Simulation summary

Calculations on Ni1 O6 Sr2 Te1 in No. 14 with r2SCAN+U yield a vib. free energy (50 K) of 60 meV per atom, a vib. free energy (100 K) of 58 meV per atom, a vib. free energy (200 K) of 47 meV per atom, a vib. free energy (298 K) of 28 meV per atom, a vib. free energy (600 K) of -66 meV per atom and a vib. free energy (1000 K) of -248 meV per atom.
With r2SCAN meta-GGA, we obtain for Fe1 Pt2 in No. 139 a bulk resistivity times mean free path along the axis where the product is largest of 15.5 ×10⁻¹⁶ Ω m² and a spin polarization P of the electric current of 28 %.
With HSE06 hybrid DFT, we obtain for Hf on Sc's site in Sc2(SeO3)3 in P63/m a (−/+) thermodynamic transition level above the valence band edge of 4.17 eV and a (−/+) thermodynamic transition level below the conduction band edge of 1.54 eV.
With SevenNet-l3i5 (machine-learned potential), we obtain for Cu2 Hg1 S2 Se2 Sn1 in No. 5 a Hill shear modulus of 16.40 GPa, an E_VRH of 44.93 GPa, a νH of 0.370, a polycrystalline longitudinal sound velocity of 3.679 km s⁻¹, an isotropic aggregate VS of 1.672 km s⁻¹ and a Debye temperature (elastic) of 195.5 K.
Calculations on MnPtAsO6 in C2/c (at 300 K) with r2SCAN+U yield a median group speed of heat-carrying modes in the direction of poorest heat conduction of 1.8 km s⁻¹ and a median τph (heat carriers, lowest-κ direction) of 15 ps.
With r2SCAN+U, we obtain for Ni1 O3 Ti1 in No. 161 a crystal density of 5.08 g/cm³ and an energy above the convex hull of competing phases of 10 meV per atom. Experimentally, Ni1 O3 Ti1 (hexagonal, R-3) has a density of 5 g/cm³ (298 K).
Calculations on As2 Ba2 O9 Te1 in No. 2 with r2SCAN meta-GGA yield a frequency of the strongest IR mode of 671 cm-1, an intensity of the strongest IR band of 1116 km/mol, a ΣI_IR of 8828 km/mol and a maximum polar LO phonon wavenumber of 917 cm-1.
With r2SCAN meta-GGA, we obtain for MgMnCu4 in F-43m a Vzz at the Mg nucleus of 0.00 ×10²¹ V/m², a Vzz at the Mn nucleus of 0.00 ×10²¹ V/m², a Vzz at the Cu nucleus of -5.28 ×10²¹ V/m², a η of the EFG at Cu of 0.00, a Cu quadrupolar coupling magnitude of 28.1 MHz and a highest pure quadrupole resonance frequency of copper of 14.0 MHz.
With r2SCAN+U, we obtain for B2 Cr1 O6 Zn1 in No. 148 a convex hull distance ΔE_hull of 71 meV per atom and a crystal density of 4.43 g/cm³.
Calculations on a Ba2 In1 Se5 Yb1(010) slab in No. 36 (terminated by Se over InSe) with r2SCAN+rVV10 yield a displacement of surface selenium atoms away from the middle of the slab of 0.05 Å.
Calculations on Co_Li in B1 Li3 N2 in No. 14 (Wyckoff site 4e at 0.24, 0.21, 0.31, growth conditions giving the lowest defect formation energy) with r2SCAN with HSE06 band edges yield an E_form at the VBM (q = +2) of -0.61 eV, an E_form at the VBM (q = 0) of 2.27 eV, an E_form at the VBM (q = -1) of 5.67 eV and an E_form at the VBM (q = -2) of 9.73 eV.
Calculations on C1 Cs1 N1 S1 in No. 62 with r2SCAN+rVV10 yield a ΔEf of -0.58 eV per atom. Measurements on it find a formation enthalpy of -50 kcal/mol (298 K, thiocyanate).
With DFT-LDA, we obtain for In_Ga (site 4 of 4) in ordered GaSe0.25S0.75 in No. 12 (sublattice concentration 1/24) (remark: doubtful: it includes the strain energy of another functional's geometry) an energy of substitution of 0.30 eV.
With r2SCAN meta-GGA, we obtain for ordered Ga0.75Al0.25P in No. 215 an average static dielectric constant of 10.9, an average polar phonon energy of 51 meV and an average phonon energy ⟨ħω⟩ of 33 meV.
Calculations on ε-Mg2(PO4)(OH) (evaluated at temperature T = 300 K) with r2SCAN meta-GGA yield a median vg of heat-carrying phonons of 4.0 km s⁻¹ and a median τ of heat-carrying phonons of 6.7 ps.
With r2SCAN+U, we obtain for Mn3 O12 P3 Sr1 in No. 74 (evaluated at temperature T = 300 K) a lattice heat conductivity of 3.6 W m⁻¹ K⁻¹, a kL (no isotope scattering) of 3.6 W m⁻¹ K⁻¹, a κL at 100 nm grain size of 2.6 W m⁻¹ K⁻¹, a lattice thermal diffusivity (D_lat) of 1.6 mm²/s, an isochoric volumetric heat capacity of 2.26 MJ/(m³ K) and a heat-capacity-weighted mean anharmonic linewidth relative to frequency (%) of 1.9.